First-principles data

orthorhombic AuCaGe2 [Cmcm, orthorhombic] | r²SCAN | interband ε2 (0.5 eV) 59 | interband ε2 (0.75 eV) 26 | interband ε2 (1 eV) 19 | interband ε2 (1.25 eV) 21 | interband ε2 (1.5 eV) 15 | interband ε2 (2 eV) 11
orthorhombic Al2Au2Pd [Cmc21, orthorhombic] | r²SCAN (remark: metallic, and in good metals electrons carry most of the heat) | bulk over shear modulus 4.04 | longitudinal sound speed 3.97 km/s | transverse sound speed 1.71 km/s | mean sound speed 1.94 km/s | Debye temperature 229 K | minimum lattice thermal conductivity 0.65 W/(m K)